Calculated properties

DFT-r2SCAN run on La2CoGa8 (P4/mmm) finished: unit cell volume (Z = 1) = 216.9 Å³
r²SCAN+rVV10 run on tetragonal Bi3O2SI3 (P4mm, #99) finished: unit cell volume (Z = 1) = 247.1 Å³, volume per atom = 27.46 Å³
PET-OMat-S (machine-learned potential) run on cubic Li2GdIn (Fm-3m, #225) finished: unit cell volume = 331.2 Å³, number of formula units Z = 4
DFT-PBEsol run on Ni2GaAl (P63/mmc) finished: unit cell volume = 100.8 Å³, number of atoms in the cell = 8